Calculated properties

Calculations on hexagonal Ce$_{3}$MgAlS$_{7}$ [P6$_{3}$] with r2SCAN yield a Mg-site V$_{zz}$ of -0.084 ×10²¹ V/m², a η$_{Q}$(Mg) of 0.00, a Mg quadrupolar coupling magnitude of 0.406 MHz, a highest pure quadrupole resonance frequency of magnesium of 0.122 MHz, an Al-site V$_{zz}$ of -0.34 ×10²¹ V/m² and a η$_{Q}$(Al) of 0.00.